First-principles data

formula, symmetry, method, result
CoFe2O4, Fd-3m, rigid-ion Morse (force field), volume of the unit cell 577.1 Å³; number of atoms in the cell 56
Ga2Co3, No. 123, DFT (PBEsol), volume of the unit cell 112.8 Å³; number of atoms in the cell 10; volume per atom 11.28 Å³
HYO2, Pmn21, DFT (PBE), volume of the unit cell 94.21 Å³; number of formula units Z 2; volume per atom 11.78 Å³
SnBaLi2S4, No. 121, DFT (r2SCAN), volume of the unit cell (16 atoms) 383.7 Å³; volume per atom 23.98 Å³
NiCaSi2, No. 166, hybrid DFT (HSE06), volume of the unit cell (hexagonal axes) 209.5 Å³; number of formula units Z 3
Ca2SiCO6, No. 155, DFT (PBE), volume of the unit cell (hexagonal axes) 407.4 Å³; number of formula units Z 3
RhSbS, No. 198, DFT (r2SCAN), volume of the unit cell (Z = 4) 223.3 Å³; volume per atom 18.61 Å³
Ni4Ta3, No. 139, DFT (PBEsol), volume of the unit cell 189.2 Å³; number of atoms in the cell 14
SnHgK2, No. 194, r2SCAN+rVV10, volume of the unit cell (8 atoms) 275.6 Å³
In12CuLa4, No. 229, DFT (r2SCAN), volume of the unit cell 882.0 Å³; number of atoms in the cell 34; volume per atom 25.94 Å³
PdSb2S6, No. 12, DFT-LDA, volume of the unit cell (18 atoms) 369.0 Å³
Cu3VO6, P-1, DFT (r2SCAN), volume of the unit cell (20 atoms) 212.8 Å³